Computed values

At the DFT (r2SCAN) level, Fe2YSi2B [P4/mmm] shows a distance to the convex hull of 80 meV per atom, a cohesive energy (E_coh) of 5.29 eV atom⁻¹, an electronic DOS g(E_F) of 0.36 per eV per atom, an unrenormalized Sommerfeld coefficient γ_0 of 5.04 mJ/(mol K²) and a D_calc of 5.49 g cm⁻³.